{"formula": "C20H24CdCl2N8", "sg": "P-1", "xc": "r2SCAN+rVV10", "m_e* (13° from [1−10]) [mₑ]": 2.6, "effective electron mass at 12° to the c direction [mₑ]": 9.7, "m_e* (19° from [110]) [mₑ]": 20}
{"formula": "Ca2MnAlO6", "sg": "P2_1/c", "xc": "r2SCAN+U", "shear modulus G [GPa]": 100, "elastic modulus [GPa]": 255, "Poisson's ratio": 0.27, "theoretical density [g/cm3]": 4.16, "bulk modulus B [GPa]": 187, "A_U": 0.01}
{"formula": "C18H12CuS12", "sg": "P-1", "xc": "PBEsol+DMFT", "theoretical energy band gap [eV]": 0.00}
{"formula": "K2MnU3O11", "sg": "R-3c", "xc": "r2SCAN+U", "formation energy [eV atom⁻¹]": -2.98}
{"formula": "ZnGa2Al", "sg": "P4/mmm", "xc": "r2SCAN", "width of the hyperbolic region [eV]": 0.00, "average interband dielectric loss factor ε″ over the 800–2500 nm band": 65}
{"formula": "ZnBeSi2As4", "sg": "I-4", "xc": "PBEsol+D3", "orientationally averaged effective hole mass (harmonic average) [mₑ]": 0.205}
{"formula": "In4GaTe5", "sg": "Immm", "case": "(100) surface, 8.6 Å film", "xc": "MS1", "workfunction [eV]": 4.47}
{"formula": "Ni4AlGe3", "sg": "Cm", "xc": "r2SCAN", "ε″ (interband, 0.5 eV)": 61, "ε″ (interband, 0.75 eV)": 28, "ε″ (interband, 1 eV)": 21, "ε″ (interband, 1.25 eV)": 21, "ε″ (interband, 1.5 eV)": 19, "ε″ (interband, 2 eV)": 17}
{"formula": "Cd(C2H6OS)2(SCN)2", "sg": "P-1", "xc": "r2SCAN and r2SCAN+rVV10", "static dielectric constant ε_0": 4.5}
{"formula": "SrIrGe2", "sg": "Cmcm", "xc": "r2SCAN", "D(E_F) with spin-orbit interaction [per eV per atom]": 0.44}
{"formula": "ordered Ba0.25Sr0.75Al2", "sg": "P3m1", "xc": "r2SCAN", "L* (CIELAB colour)": 79, "CIELAB a*": 1, "CIELAB b*": -1, "CIE 1976 a,b chroma": 1}
{"formula": "CuMgRhF6", "sg": "P4_2nm", "case": "T = 300 K", "xc": "r2SCAN", "cubic force at classical thermal amplitudes (% of harmonic)": 21, "four-phonon share of heat-carrying phonon scattering in per cent": 10, "percentage of lattice thermal conductivity from wave-like tunnelling": 17}